DFT results

According to DFT-r2SCAN, W$_{3}$Si$_{4}$ [I4mm, no. 107] has a heat of formation of 0.15 eV per atom.